{"formula": "monoclinic rubidium chromium telluride RbCrTe2", "sg": "C2/c", "xc": "PBEsol", "remark": "doubtful: it relaxed to a cell whose proportions differ from the given one's by over 8%", "largest spin moment on one atom [μB]": 2.090}
{"formula": "triclinic tungsten carbide W9C", "sg": "P1", "xc": "r2SCAN", "energy of formation [eV per atom]": 0.03}
{"formula": "monoclinic yttrium carbodiimide (Y2(CN2)3)", "sg": "C2/m", "case": "at a temperature of 600 K", "xc": "r2SCAN", "lattice thermal conductivity [W/(m K)]": 4.4, "isotopically pure lattice thermal conductivity [W/(m K)]": 4.4, "lattice thermal conductivity in 100 nm grains [W/(m K)]": 3.6, "lattice thermal diffusivity [mm²/s]": 1.7, "isochoric heat capacity [MJ/(m³ K)]": 2.66, "heat capacity weighted anharmonic linewidth percent of frequency": 4.1}
{"formula": "tetragonal thulium vanadate (TmVO4)", "sg": "I41/a", "xc": "PBEsol", "net moment [μB per atom]": 0.33}
{"formula": "orthorhombic BeRb2GeSe4", "sg": "Fddd", "xc": "r2SCAN+rVV10", "mean Bader charge (Rb) [e]": 0.83, "mean Bader charge (Be) [e]": 1.63, "mean Bader charge (Ge) [e]": 1.07, "mean Bader charge (Se) [e]": -1.09}
{"formula": "tetragonal magnesium beryllium telluride MgBeTe2", "sg": "I-42d", "xc": "G0W0 with spin-orbit coupling", "theoretical band gap [eV]": 3.27}
{"formula": "tetragonal MgRbH2F", "sg": "P4/mmm", "xc": "PBEsol", "volume [Å³ per atom]": 13.4}
{"formula": "trigonal magnesium germanium nitride (MgGeN2)", "sg": "P3m1", "case": "-1% strain applied along the [0001] axis", "xc": "PET-MAD-S 1.6 (machine-learned potential)", "volume [Å³ per atom]": 11.9}
{"formula": "rhombohedral Sc-Au-In compound Sc4Au3In", "sg": "R-3m", "case": "+2% biaxial strain parallel to (10-10), zero out-of-plane strain", "xc": "PBEsol", "remark": "without LO-TO splitting", "top optical phonon [cm⁻¹]": 211}
{"formula": "Cu2In2SiS6", "sg": "Cc", "xc": "r2SCAN+SOC", "remark": "The undoped crystal's own electrons and holes change the coefficient by 10 μV/K or more up to 10¹⁸ per cm³ at 600 K and up to 10¹⁹ at 900 K, and the second set's often at heavier doping and lower temperature too. Those values, of which some even have their sign reversed, hang on the gap, and on giving electrons and holes the same relaxation time. r2SCAN usually makes a gap too narrow. HSE06 gives these bands a gap of 1.69 eV", "undoped Seebeck coefficient (600 K) [μV/K]": -561, "undoped Seebeck coefficient (900 K) [μV/K]": -392}
{"formula": "monoclinic palladium disulfide (PdS2)", "sg": "C2/m", "case": "electron transport", "xc": "HSE06+SOC", "Seebeck coefficient at 600 K (doping 1e+18 per cm³) [μV/K]": -641, "Seebeck coefficient at 600 K (doping 1e+19 per cm³) [μV/K]": -445, "Seebeck coefficient at 600 K (doping 1e+20 per cm³) [μV/K]": -253, "Seebeck coefficient at 600 K (doping 1e+21 per cm³) [μV/K]": -100}
{"formula": "monoclinic SnCdAsP", "sg": "Cc", "xc": "r2SCAN+rVV10", "gap slope with pressure [meV/GPa]": 73.5, "theoretical gap slope with log volume [eV]": -4.59, "theoretical least direct gap slope with log volume [eV]": -4.59, "hydrostatic bulk modulus [GPa]": 62.5}
{"formula": "orthorhombic La-Rh-In compound LaRhIn2", "sg": "Cmcm", "xc": "r2SCAN", "field gradient Vzz (La) [×10²¹ V/m²]": 6.19, "field gradient's asymmetry (La)": 0.68, "quadrupole coupling size (La) [MHz]": 30.8, "highest NQR line (La) [MHz]": 6.28, "field gradient Vzz (Rh) [×10²¹ V/m²]": 15.9, "field gradient's asymmetry (Rh)": 0.26}
{"formula": "hexagonal Ti-Ir-Ni-Ga compound Ti3Ir2NiGa3 (10-10)", "sg": "P-62m", "case": "12.3 Å thick", "xc": "HSE06", "density of states within about 0.2 eV of the Fermi level [states/eV per atom]": 0.325}
{"formula": "cubic OsSrBaLiO6 (331)", "sg": "F-43m", "xc": "r2SCAN", "surface energy [J/m²]": 0.74}
{"formula": "Zr2Cu on O-terminated diamond(110)", "xc": "r2SCAN", "interface energy [J/m²]": -3.27}
{"formula": "Ge2O3F2", "sg": "P-1", "xc": "r2SCAN", "electrons per atom (filled shells, Ge 4s)": 0.6, "band centre from the valence band top (filled shells, Ge 4s) [eV]": -8.71, "electrons per atom (filled shells, Ge 4p)": 0.9, "band centre from the valence band top (filled shells, Ge 4p) [eV]": -5.68, "electrons per atom (filled shells, O 2p)": 5.0, "band centre from the valence band top (filled shells, O 2p) [eV]": -3.18}
{"formula": "tetragonal Mn-Pt-Ga compound MnPt2Ga", "sg": "P4/mmm", "xc": "HSE06", "remark": "not the ground state", "lowest optical phonon at the zone centre (negative if imaginary) [cm⁻¹]": 82.57}
{"formula": "trigonal ZnMgSeS", "sg": "P3m1", "xc": "r2SCAN", "remark": "signs depend on the cell's orientation", "ions' part of the Pockels coefficient (r22) [pm/V]": 0.33, "ions' part of the Pockels coefficient (r33) [pm/V]": -0.35, "ions' part of the Pockels coefficient (r13) [pm/V]": -0.05, "ions' part of the Pockels coefficient (r51) [pm/V]": 0.17}
{"formula": "Ni5Si2P3", "sg": "Pbca", "xc": "r2SCAN", "permittivity at 633 nm (ε1)": 0.20, "permittivity at 633 nm (ε2)": 22}
{"formula": "triclinic sodium chromium titanium selenide Na2CrTi2Se6", "sg": "P-1", "xc": "r2SCAN", "vibrational free energy (50 K) [meV/atom]": 29, "vibrational free energy (100 K) [meV/atom]": 25, "vibrational free energy (200 K) [meV/atom]": 5, "vibrational free energy (298 K) [meV/atom]": -26, "vibrational free energy (600 K) [meV/atom]": -163, "vibrational free energy (1000 K) [meV/atom]": -405}
{"formula": "monoclinic sodium uranium nitride Na2UN3", "sg": "C2/m", "xc": "r2SCAN", "electron density of states mass [m_e]": 2.7, "effective density of conduction states at 300 K [per cm³]": 1.1e+20, "distance to the next conduction band [eV]": 1.56, "hole mass [m_e]": 1.7, "hole density of states mass [m_e]": 2.3, "effective density of valence states at 300 K [per cm³]": 8.8e+19}
{"formula": "monoclinic NiY2B4O10", "sg": "P21/c", "xc": "r2SCAN+U", "highest phonon frequency [cm-1]": 1317, "highest longitudinal phonon frequency at gamma [cm-1]": 1304, "mean phonon frequency [cm-1]": 557, "Debye temperature of the mean phonon frequency [K]": 1069, "widest phonon gap [cm-1]": 33, "zero point energy [meV/atom]": 103.7}
{"formula": "tetragonal indium gallium fluoride In5GaF8", "sg": "I-4", "case": "electron transport", "xc": "r2SCAN+SOC", "Seebeck coefficient at 600 K (doping 1e+18 per cm³) [μV/K]": -639, "Seebeck coefficient at 600 K (doping 1e+19 per cm³) [μV/K]": -441, "Seebeck coefficient at 600 K (doping 1e+20 per cm³) [μV/K]": -248, "Seebeck coefficient at 600 K (doping 1e+21 per cm³) [μV/K]": -83}
{"formula": "SiI3", "sg": "R-3", "xc": "r2SCAN+rVV10", "field gradient Vzz (Si) [×10²¹ V/m²]": -3.41, "field gradient's asymmetry (Si)": 0.00, "field gradient Vzz (I) [×10²¹ V/m²]": 75.5, "field gradient's asymmetry (I)": 0.02, "quadrupole coupling size (I) [MHz]": 1256, "highest NQR line (I) [MHz]": 377}
{"formula": "tetragonal Ti-Ru-Ga compound TiRu4Ga3", "sg": "I4/mmm", "xc": "r2SCAN", "bulk modulus [GPa]": 230}
{"formula": "orthorhombic HfSi3O8", "sg": "Immm", "xc": "SevenNet-l3i5 (machine-learned potential)", "volume [Å³ per atom]": 9.2}
{"formula": "tetragonal Sr-Ca-Sn compound SrCaSn2", "sg": "P4/mmm", "xc": "r2SCAN", "quadrupole coupling size (Ca) [MHz]": 1.33, "highest NQR line (Ca) [MHz]": 0.285, "field gradient Vzz (Sn) [×10²¹ V/m²]": -25.9, "field gradient's asymmetry (Sn)": 0.09}
{"formula": "zinc-blende aluminum phosphide", "sg": "F-43m", "case": "phosphorus antisite on the aluminum site (P_{Al})", "xc": "HSE06", "transition level above valence band (+2/+1) [eV]": 1.27, "transition level below conduction band (+2/+1) [eV]": 1.02, "transition level above valence band (+1/0) [eV]": 1.67, "transition level below conduction band (+1/0) [eV]": 0.62, "transition level above valence band (0/-1) [eV]": 2.29, "transition level below conduction band (0/-1) [eV]": 0.00}
{"formula": "monoclinic PbBa2AsP", "sg": "P21/m", "xc": "r2SCAN+rVV10", "field gradient Vzz (P) [×10²¹ V/m²]": 7.17, "field gradient's asymmetry (P)": 0.12}
{"formula": "orthorhombic magnesium zinc manganese oxide Mg14ZnMnO16", "sg": "Pmmm", "case": "at a temperature of 600 K", "xc": "r2SCAN+U", "lattice thermal conductivity within one 100 nm grain (a) [W/(m K)]": 7.3, "lattice thermal conductivity within one 100 nm grain (b) [W/(m K)]": 6.8, "lattice thermal conductivity within one 100 nm grain (c) [W/(m K)]": 6.2}
{"formula": "trigonal zirconium palladium gold carbide Zr33PdAu11C30", "sg": "P3", "xc": "r2SCAN", "density [g/cm³]": 8.79, "energy above competing phases [meV/atom]": 47, "cohesive energy [eV/atom]": 6.96, "states at Fermi level [per eV per atom]": 0.35}